r²SCAN gives NaCl-type thallium bromide a unit cell volume of 298.2 Å³ and a number of atoms in the cell of 8.
r²SCAN predicts that Ca2NiFeO6 [#14] has a unit cell volume (20 atoms) of 204.4 Å³.
GGA-PBE gives NaBaVS4 [I-4] a volume of the conventional unit cell of 384.7 Å³ and a number of formula units Z of 2.
HSE gives D019 WCo3 [#194] (remark: doubtful) a volume of the unit cell (Z = 2) of 92.30 Å³.
r2SCAN+D3 predicts that rock-salt BaTe [Fm-3m] has a unit cell volume (Z = 4) of 346.0 Å³.
r²SCAN predicts that GdNiGe2 [#63] has a conventional cell volume of 285.3 Å³ and a number of atoms in the cell of 16.
GGA-PBEsol gives La2Sc2InGa2N7 [#44] a unit-cell volume of 361.4 Å³, a number of atoms in the cell of 28 and a volume per atom of 12.91 Å³.
r²SCAN gives Sr3Pt3Si [#59] a unit cell volume of 370.2 Å³ and a number of atoms in the cell of 14.
r²SCAN gives NbCo6Ni5 [#65] (remark: doubtful) a volume of the conventional unit cell (Z = 2) of 274.3 Å³.
PET-OMat-S (machine-learned potential) predicts that In2Al5GaSb2As6 [#42] has a unit-cell volume (64 atoms) of 1702 Å³.
r²SCAN predicts that Ba2Pd2Ge [#43] has a unit cell volume of 1051 Å³ and a number of atoms in the cell of 40.
PET-OMAD-S (machine-learned potential) gives HfNb3 [P-6m2] a unit cell volume (4 atoms) of 75.24 Å³ and a volume per atom of 18.81 Å³.
r²SCAN gives ThZr(CN2)N2 [#164] a unit cell volume of 204.0 Å³ and a number of atoms in the cell of 14.
HSE predicts that lithium thiogallate [#122] has a unit cell volume (16 atoms) of 319.9 Å³.
revPBE predicts that BeCd2HgTe4 [#6] (remark: doubtful: the cell isn't fully relaxed) has a unit-cell volume of 269.8 Å³ and a number of atoms in the cell of 8.
SCAN gives Tl2Hg3Te4 [C2/c] a cell volume of 1194 Å³ and a number of atoms in the cell of 36.